DFT results

## tetragonal NbP (space group I41md, no. 109)
PBEsol results
cell volume V (8 atoms): 124.5 Å³